DFT-LDA run on AcCuF6 [C2/m, no. 12] finished: theoretical band-gap energy = 0.68 eV
r²SCAN run on Pd2TiSb [P4/mmm, no. 123] finished: atomic volume = 16.6 Å³/atom